Calculated properties

Task: estimate the r²SCAN result for Ru$_{2}$Ni$_{4}$Al$_{2}$C (P4/mmm).
Answer: unit cell volume (Z = 1) 103.9 Å³

Task: estimate the PBEsol result for ZrW$_{3}$N$_{4}$ (C2/m).
Answer: volume of the conventional unit cell (16 atoms) 168.4 Å³

Q: What does r²SCAN give for Ca$_{2}$OSe (Pmmm)?
A: The unit-cell volume (32 atoms) is 655.4 Å³.

Q: What does r²SCAN give for Ir$_{4}$PtNi (Pm)?
A: The conventional cell volume is 167.6 Å³, the number of formula units Z is 2 and the volume per atom is 13.97 Å³.

Q: What does PBE give for InAlSe$_{3}$ (R32)?
A: The unit cell volume (hexagonal axes) is 715.1 Å³ and the number of formula units Z is 6.

Task: estimate the LDA result for NaI (Fm$\bar{3}$m).
Answer: volume of the conventional unit cell 246.5 Å³ and number of formula units Z 4

Q: What does PBEsol give for Sc$_{3}$Zn (Pm$\bar{3}$m)?
A: The cell volume V is 81.48 Å³ and the number of atoms in the cell is 4.

Task: estimate the r²SCAN result for BaSrCo2O6 (P-6m2).
Answer: cell volume 124.5 Å³, number of formula units Z 1 and volume per atom 12.45 Å³

Q: What does PBEsol give for ordered Hf$_{0.5}$Ti$_{0.5}$Ga (P4/mmm)?
A: The cell volume (4 atoms) is 65.78 Å³.

Q: What does LDA give for NaCl-type KH?
A: The unit cell volume is 163.9 Å³ and the number of formula units Z is 4.

Task: estimate the r²SCAN result for SrSnN$_{2}$ (R$\bar{3}$m).
Answer: cell volume (hexagonal axes) 173.3 Å³ and number of formula units Z 3

Q: What does PBEsol give for YLuAl2O6 (P-3m1)?
A: The volume of the unit cell is 115.1 Å³ and the number of formula units Z is 1.

Q: What does PBEsol give for cubic cesium sodium rhodium fluoride Cs2NaRhF6 (Fm-3m)?
A: The cell volume is 657.6 Å³ and the number of formula units Z is 4.

Task: estimate the r²SCAN result for CaH2F2 (Pa-3).
Answer: unit-cell volume 180.2 Å³ and number of formula units Z 4

Task: estimate the PBE result for Sr2NI (R-3m).
Answer: cell volume V (hexagonal axes, Z = 3) 331.7 Å³

Task: estimate the MACE-MPA-0 (machine-learned potential) result for HfSe$_{2}$ (Pbca).
Answer: volume of the conventional unit cell (24 atoms) 543.7 Å³

Q: What does PBEsol give for CsKSe (P4$_{2}$/mmc)?
A: The conventional cell volume (6 atoms) is 258.6 Å³ and the volume per atom is 43.10 Å³.

Task: estimate the BEEF-vdW result for LaScNi4 (P6/mmm).
Answer: conventional cell volume (6 atoms) 103.7 Å³

Q: What does r²SCAN give for ordered Cd$_{0.5}$Zn$_{0.5}$S$_{0.625}$Se$_{0.375}$ (R3m)?
A: The unit cell volume (hexagonal axes) is 1132 Å³ and the number of atoms in the cell is 48.

Q: What does r²SCAN give for Y6Ir5 (Immm)?
A: The cell volume V is 473.7 Å³, the number of atoms in the cell is 22 and the volume per atom is 21.53 Å³.

Q: What does PBEsol give for Ta2Zr3CN4 (I4/mmm)?
A: The unit-cell volume (20 atoms) is 228.4 Å³.

Q: What does HISS give for YInRu$_{2}$O$_{7}$ (Imma) (remark: not the ground state)?
A: The unit cell volume (Z = 4) is 499.8 Å³ and the volume per atom is 11.36 Å³.

Task: estimate the r²SCAN result for Cs$_{8}$Zr$_{4}$Ti$_{12}$O$_{35}$Te (P1).
Answer: volume of the conventional unit cell 1112 Å³ and number of atoms in the cell 60

Task: estimate the HSE06 result for Bi2MgO6 (P42/mnm).
Answer: unit-cell volume 226.1 Å³ and number of atoms in the cell 18

Task: estimate the GFN1-xTB (tight binding) result for V$_{4}$N$_{3}$ (R$\bar{3}$m).
Answer: unit-cell volume (hexagonal axes) 189.0 Å³ and number of atoms in the cell 21

Q: What does r²SCAN give for Ag$_{5}$CuSn$_{2}$ (Pmm2)?
A: The conventional cell volume (8 atoms) is 144.6 Å³ and the volume per atom is 18.08 Å³.

Q: What does r²SCAN give for Pa$_{2}$Sn$_{4}$O$_{9}$ (C2/m)?
A: The unit cell volume is 491.1 Å³ and the number of atoms in the cell is 30.

Task: estimate the r²SCAN result for Ti$_{3}$WMo$_{2}$B$_{4}$ (Pm).
Answer: cell volume 113.8 Å³ and number of atoms in the cell 10

Q: What does r²SCAN give for Sc$_{2}$Se$_{2}$Te (Immm)?
A: The unit cell volume (Z = 2) is 271.4 Å³.

Task: estimate the PBEsol result for Be2Cd3STe4 (Imm2).
Answer: unit-cell volume (20 atoms) 532.8 Å³ and volume per atom 26.64 Å³

Task: estimate the SevenNet-l3i5 (machine-learned potential) result for V$_{2}$CoPd (P4/mmm).
Answer: unit cell volume (4 atoms) 51.54 Å³ and volume per atom 12.89 Å³

Task: estimate the r²SCAN result for CrFe5Al2 (I4/mmm) (remark: doubtful: it relaxed to a cell whose proportions differ from the given one's by over 8%).
Answer: conventional cell volume (Z = 2) 196.3 Å³